{"formula": "GaHf4C2Se", "sg": "P-6m2, hexagonal", "xc": "r2SCAN", "field gradient Vzz (Se) [×10²¹ V/m²]": 11.0, "field gradient's asymmetry (Se)": 0.00}
{"formula": "Cu2Pd7Sr3", "sg": "R-3m, rhombohedral", "xc": "r2SCAN", "field gradient Vzz (Cu) [×10²¹ V/m²]": -4.71, "field gradient's asymmetry (Cu)": 0.00, "quadrupole coupling size (Cu) [MHz]": 25.1, "highest NQR line (Cu) [MHz]": 12.5}
{"formula": "InCuSrS3", "sg": "P21/m, monoclinic", "xc": "r2SCAN", "field gradient Vzz (Sr) [×10²¹ V/m²]": 1.88, "field gradient's asymmetry (Sr)": 0.98, "quadrupole coupling size (Sr) [MHz]": 13.8, "highest NQR line (Sr) [MHz]": 2.12, "field gradient Vzz (Cu) [×10²¹ V/m²]": 1.12, "field gradient's asymmetry (Cu)": 0.80}
{"formula": "Cs3B13H16", "sg": "P23, cubic", "xc": "r2SCAN", "field gradient Vzz (Cs) [×10²¹ V/m²]": -4.57, "field gradient's asymmetry (Cs)": 0.37, "quadrupole coupling size (Cs) [MHz]": 0.379, "highest NQR line (Cs) [MHz]": 0.080}
{"formula": "Zn5Au4Ag2", "sg": "C2/m, monoclinic", "xc": "r2SCAN", "field gradient Vzz (Ag) [×10²¹ V/m²]": 4.50, "field gradient's asymmetry (Ag)": 0.72}
{"formula": "InY4Se3", "sg": "Cmmm, orthorhombic", "xc": "r2SCAN+rVV10", "field gradient Vzz (In) [×10²¹ V/m²]": 12.8, "field gradient's asymmetry (In)": 0.11, "quadrupole coupling size (In) [MHz]": 238, "highest NQR line (In) [MHz]": 39.7}
{"formula": "SrNiAgGe2", "sg": "I-4m2", "xc": "r2SCAN", "field gradient Vzz (Sr) [×10²¹ V/m²]": -0.05, "field gradient's asymmetry (Sr)": 0.00, "quadrupole coupling size (Sr) [MHz]": 0.362, "highest NQR line (Sr) [MHz]": 0.060, "field gradient Vzz (Ni) [×10²¹ V/m²]": 0.25, "field gradient's asymmetry (Ni)": 0.00}
{"formula": "MgCo3O13P3", "sg": "P-1, triclinic", "xc": "r2SCAN+U", "field gradient Vzz (Mg) [×10²¹ V/m²]": -2.10, "field gradient's asymmetry (Mg)": 0.49, "quadrupole coupling size (Mg) [MHz]": 10.1, "highest NQR line (Mg) [MHz]": 2.91}
{"formula": "Al2IrCa", "sg": "Pnma, orthorhombic", "xc": "r2SCAN", "field gradient Vzz (Ca) [×10²¹ V/m²]": 3.62, "field gradient's asymmetry (Ca)": 0.89, "quadrupole coupling size (Ca) [MHz]": 3.57, "highest NQR line (Ca) [MHz]": 0.700, "field gradient Vzz (Al) [×10²¹ V/m²]": 4.54, "field gradient's asymmetry (Al)": 0.63}
{"formula": "MgCu2O4", "sg": "Cmcm, orthorhombic", "xc": "r2SCAN", "field gradient Vzz (Cu) [×10²¹ V/m²]": -4.59, "field gradient's asymmetry (Cu)": 0.19, "quadrupole coupling size (Cu) [MHz]": 24.4, "highest NQR line (Cu) [MHz]": 12.3, "field gradient Vzz (Mg) [×10²¹ V/m²]": 2.36, "field gradient's asymmetry (Mg)": 0.39}
{"formula": "GeSi", "sg": "Pmma, orthorhombic", "xc": "r2SCAN", "field gradient Vzz (Ge) [×10²¹ V/m²]": 1.70, "field gradient's asymmetry (Ge)": 0.93, "quadrupole coupling size (Ge) [MHz]": 8.06, "highest NQR line (Ge) [MHz]": 1.24, "field gradient Vzz (Si) [×10²¹ V/m²]": -0.70, "field gradient's asymmetry (Si)": 0.74}
{"formula": "LiCrUSe4", "sg": "Imma", "xc": "r2SCAN", "field gradient Vzz (Li) [×10²¹ V/m²]": -0.04, "field gradient's asymmetry (Li)": 0.09, "quadrupole coupling size (Li) [MHz]": 0.039, "highest NQR line (Li) [MHz]": 0.020, "field gradient Vzz (Cr) [×10²¹ V/m²]": -1.37, "field gradient's asymmetry (Cr)": 0.23}
{"formula": "C18H10F2N2O", "sg": "P-1, triclinic", "xc": "r2SCAN+rVV10", "field gradient Vzz (O) [×10²¹ V/m²]": 13.9, "field gradient's asymmetry (O)": 0.33, "quadrupole coupling size (O) [MHz]": 8.63, "highest NQR line (O) [MHz]": 2.54}
{"formula": "FrCoCl3", "sg": "P63/mmc", "xc": "r2SCAN+U+rVV10", "field gradient Vzz (Cl) [×10²¹ V/m²]": -8.13, "field gradient's asymmetry (Cl)": 0.40, "quadrupole coupling size (Cl) [MHz]": 16.1, "highest NQR line (Cl) [MHz]": 8.24}
{"formula": "YAg7Ga5", "sg": "Imm2", "xc": "r2SCAN", "field gradient Vzz (Y) [×10²¹ V/m²]": 0.73, "field gradient's asymmetry (Y)": 0.08}
{"formula": "TaZrHf2N", "sg": "P4/mmm, tetragonal", "xc": "r2SCAN", "field gradient Vzz (Hf) [×10²¹ V/m²]": -26.0, "field gradient's asymmetry (Hf)": 0.02, "quadrupole coupling size (Hf) [MHz]": 2119, "highest NQR line (Hf) [MHz]": 454, "field gradient Vzz (Zr) [×10²¹ V/m²]": -9.70, "field gradient's asymmetry (Zr)": 0.00}
{"formula": "Zn3Ni2Ge", "sg": "Fd-3m, cubic", "xc": "r2SCAN", "field gradient Vzz (Ni) [×10²¹ V/m²]": -3.12, "field gradient's asymmetry (Ni)": 0.00, "quadrupole coupling size (Ni) [MHz]": 12.2, "highest NQR line (Ni) [MHz]": 6.12, "field gradient Vzz (Zn) [×10²¹ V/m²]": -5.96, "field gradient's asymmetry (Zn)": 0.22}
{"formula": "MnTcCl6", "sg": "C2", "xc": "r2SCAN+U+rVV10", "field gradient Vzz (Mn) [×10²¹ V/m²]": 0.98, "field gradient's asymmetry (Mn)": 0.43, "quadrupole coupling size (Mn) [MHz]": 7.79, "highest NQR line (Mn) [MHz]": 2.26, "field gradient Vzz (Tc) [×10²¹ V/m²]": -0.62, "field gradient's asymmetry (Tc)": 0.48}
{"formula": "Y8C3OS3", "sg": "R-3m, rhombohedral", "xc": "r2SCAN", "field gradient Vzz (C) [×10²¹ V/m²]": -0.42, "field gradient's asymmetry (C)": 0.70, "field gradient Vzz (O) [×10²¹ V/m²]": -0.07, "field gradient's asymmetry (O)": 0.00, "quadrupole coupling size (O) [MHz]": 0.046, "highest NQR line (O) [MHz]": 0.014}
{"formula": "SnZnSc4O", "sg": "Cmcm, orthorhombic", "xc": "r2SCAN", "field gradient Vzz (O) [×10²¹ V/m²]": 3.23, "field gradient's asymmetry (O)": 0.01, "quadrupole coupling size (O) [MHz]": 2.00, "highest NQR line (O) [MHz]": 0.600}
{"formula": "Sc3SiN", "sg": "P4/mbm", "xc": "r2SCAN", "field gradient Vzz (Si) [×10²¹ V/m²]": 2.87, "field gradient's asymmetry (Si)": 0.21, "field gradient Vzz (N) [×10²¹ V/m²]": 0.63, "field gradient's asymmetry (N)": 0.00, "quadrupole coupling size (N) [MHz]": 0.310, "highest NQR line (N) [MHz]": 0.233}
{"formula": "Hf3Ag2", "sg": "I4/mmm", "xc": "r2SCAN", "field gradient Vzz (Ag) [×10²¹ V/m²]": -5.06, "field gradient's asymmetry (Ag)": 0.00}
{"formula": "TiTa3O6", "sg": "R-3", "xc": "r2SCAN+U", "field gradient Vzz (Ti) [×10²¹ V/m²]": 1.51, "field gradient's asymmetry (Ti)": 0.00, "quadrupole coupling size (Ti) [MHz]": 8.99, "highest NQR line (Ti) [MHz]": 1.93, "field gradient Vzz (Ta) [×10²¹ V/m²]": 15.0, "field gradient's asymmetry (Ta)": 0.94}
{"formula": "IrCoBaAs2", "sg": "I-4m2, tetragonal", "xc": "r2SCAN", "field gradient Vzz (Ba) [×10²¹ V/m²]": -7.99, "field gradient's asymmetry (Ba)": 0.01, "quadrupole coupling size (Ba) [MHz]": 45.6, "highest NQR line (Ba) [MHz]": 22.8}
{"formula": "Au4Mg5Ge", "sg": "P4/mmm, tetragonal", "xc": "r2SCAN", "field gradient Vzz (Ge) [×10²¹ V/m²]": -3.40, "field gradient's asymmetry (Ge)": 0.00, "quadrupole coupling size (Ge) [MHz]": 16.1, "highest NQR line (Ge) [MHz]": 2.69}
{"formula": "Ga4Cu3PtCa2", "sg": "P-4m2, tetragonal", "xc": "r2SCAN", "field gradient Vzz (Ca) [×10²¹ V/m²]": 0.53, "field gradient's asymmetry (Ca)": 0.39, "quadrupole coupling size (Ca) [MHz]": 0.520, "highest NQR line (Ca) [MHz]": 0.110}
{"formula": "Cu5CrCl12", "sg": "C2/m", "xc": "r2SCAN+U+rVV10", "field gradient Vzz (Cr) [×10²¹ V/m²]": 3.24, "field gradient's asymmetry (Cr)": 0.08, "quadrupole coupling size (Cr) [MHz]": 11.7, "highest NQR line (Cr) [MHz]": 5.87}
{"formula": "Hf4Co4Ge7", "sg": "I4/mmm", "xc": "r2SCAN", "field gradient Vzz (Co) [×10²¹ V/m²]": -3.45, "field gradient's asymmetry (Co)": 0.81, "quadrupole coupling size (Co) [MHz]": 35.1, "highest NQR line (Co) [MHz]": 6.99}
{"formula": "Au4Cu3Mg", "sg": "Pmma, orthorhombic", "xc": "r2SCAN", "field gradient Vzz (Mg) [×10²¹ V/m²]": -0.36, "field gradient's asymmetry (Mg)": 0.27, "quadrupole coupling size (Mg) [MHz]": 1.73, "highest NQR line (Mg) [MHz]": 0.512}
{"formula": "D022-TiGa3", "sg": "I4/mmm", "xc": "r2SCAN", "field gradient Vzz (Ti) [×10²¹ V/m²]": -1.25, "field gradient's asymmetry (Ti)": 0.00, "quadrupole coupling size (Ti) [MHz]": 7.45, "highest NQR line (Ti) [MHz]": 1.60}
{"formula": "SrKGeCl5", "sg": "C2/c, monoclinic", "xc": "r2SCAN+rVV10", "field gradient Vzz (K) [×10²¹ V/m²]": 1.38, "field gradient's asymmetry (K)": 0.51, "quadrupole coupling size (K) [MHz]": 2.01, "highest NQR line (K) [MHz]": 1.05, "field gradient Vzz (Sr) [×10²¹ V/m²]": 6.23, "field gradient's asymmetry (Sr)": 0.80}
{"formula": "Sc5InAl2", "sg": "I4/mcm", "xc": "r2SCAN", "field gradient Vzz (In) [×10²¹ V/m²]": 1.38, "field gradient's asymmetry (In)": 0.00, "quadrupole coupling size (In) [MHz]": 25.7, "highest NQR line (In) [MHz]": 4.28, "field gradient Vzz (Al) [×10²¹ V/m²]": -0.89, "field gradient's asymmetry (Al)": 0.56}